DFT results

[DFT (r2SCAN)] Ba2SeO5 (space group I4mm): highest polar longitudinal optical phonon frequency = 830 cm^-1
[DFT (r2SCAN)] AgZnIrF6 (space group P-31c): highest polar longitudinal optical phonon frequency = 527 cm^-1
[r2SCAN and r2SCAN+rVV10] Ba4SbAsO (space group I4mm): highest polar longitudinal optical phonon frequency = 288 cm^-1
[DFT (r2SCAN)] LiMoS2 (space group P-1): highest polar longitudinal optical phonon frequency = 445 cm^-1
[DFT (r2SCAN)] Ca3TaN3 (space group Cmcm): highest polar longitudinal optical phonon frequency = 799 cm^-1
[DFT (r2SCAN)] ordered Ge0.5Si0.5S2 (space group I-4): highest polar longitudinal optical phonon frequency = 562 cm^-1
[DFT (r2SCAN)] Cu3MoO3F3 (space group R3): highest polar longitudinal optical phonon frequency = 751 cm^-1
[r2SCAN and HSE06] TlCu(SeO4)(OH) (space group P2_1/m): highest polar longitudinal optical phonon frequency = 3663 cm^-1
[r2SCAN and r2SCAN+rVV10] Te (space group R-3): highest polar longitudinal optical phonon frequency = 147 cm^-1
[r2SCAN and r2SCAN+rVV10] GaAl2Te3 (space group C2/m): highest polar longitudinal optical phonon frequency = 373 cm^-1
[DFT (r2SCAN)] SrZnO2 (space group Pna21): highest polar longitudinal optical phonon frequency = 587 cm^-1
[DFT (r2SCAN)] Cu2Al2SeS3 (space group C2): highest polar longitudinal optical phonon frequency = 484 cm^-1
[DFT (r2SCAN)] LaYO2(CN2) (space group P3m1): highest polar longitudinal optical phonon frequency = 2206 cm^-1
[r2SCAN and r2SCAN+rVV10] (H3O)Al(H5O2)F5·2H2O (space group Pc): highest polar longitudinal optical phonon frequency = 3520 cm^-1
[r2SCAN and r2SCAN+rVV10] RhSeF (space group C2/m): highest polar longitudinal optical phonon frequency = 407 cm^-1
[r2SCAN and PBEsol+U] BaMn2As2 (space group I4/mmm): highest polar longitudinal optical phonon frequency = 244 cm^-1
[DFT (r2SCAN)] MgBe2As2 (space group P-3m1): highest polar longitudinal optical phonon frequency = 506 cm^-1
[DFT (r2SCAN)] α-KHF2: highest polar longitudinal optical phonon frequency = 1700 cm^-1
[DFT (r2SCAN)] Sr2Al6O11 (space group Pnnm): highest polar longitudinal optical phonon frequency = 965 cm^-1
[DFT (r2SCAN)] Ti2Ni2InBi (space group I-42d): highest polar longitudinal optical phonon frequency = 274 cm^-1
[DFT (r2SCAN)] AgMg2AlS4 (space group I-42m): highest polar longitudinal optical phonon frequency = 478 cm^-1
[r2SCAN and r2SCAN+rVV10] YbBr2 (space group Pbca): highest polar longitudinal optical phonon frequency = 169 cm^-1
[DFT (r2SCAN)] In4P6N12S (space group Cm): highest polar longitudinal optical phonon frequency = 1265 cm^-1
[DFT (r2SCAN)] CaZr(BO3)2 (space group R-3): highest polar longitudinal optical phonon frequency = 1392 cm^-1
[DFT (r2SCAN)] CsMoO2(NO3)3 (space group C2): highest polar longitudinal optical phonon frequency = 1644 cm^-1
[DFT (r2SCAN)] SrGeO3 (space group P2_12_12_1): highest polar longitudinal optical phonon frequency = 854 cm^-1
[DFT (r2SCAN)] Cu2ZnSnS4 (space group P-42c): highest polar longitudinal optical phonon frequency = 357 cm^-1
[r2SCAN and r2SCAN+rVV10] Sn3S4 (space group C2/m): highest polar longitudinal optical phonon frequency = 330 cm^-1
[r2SCAN and HSE06] Ca2Ag3RuO6 (space group C2/m): highest polar longitudinal optical phonon frequency = 690 cm^-1
[PBEsol+U] YbOBr (space group P4/nmm): highest polar longitudinal optical phonon frequency = 573 cm^-1
[DFT (r2SCAN)] Al2TeS4 (space group I4/m): highest polar longitudinal optical phonon frequency = 501 cm^-1
[r2SCAN+U and HSE06] Mn3TiO8 (space group P6_3mc): highest polar longitudinal optical phonon frequency = 796 cm^-1